With the RPA on formation and cohesion (on r2SCAN's orbitals), we obtain for tetragonal NaMgSb in P4/nmm an ACFDT-RPA formation energy of -0.67 eV per atom and a RPA cohesive energy of 2.37 eV per atom.